First-principles data

crystal; space group; method; result
Sr3VBiO8; R3m; SevenNet-0 (machine-learned potential); "unit cell volume (hexagonal axes) 634.5 Å³; number of formula units Z 3"
wülfingite (zinc dihydroxide); -; r2SCAN meta-GGA; "unit cell volume 209.4 Å³; number of atoms in the cell 20"
tetragonal Pt₃Sb; I4/mmm, #139; DFT (PBE); unit cell volume (16 atoms) 275.7 Å³
tetragonal CuBiSb; I4mm, #107; r2SCAN+D3(BJ); "unit cell volume 141.1 Å³; number of formula units Z 2; volume per atom 23.51 Å³"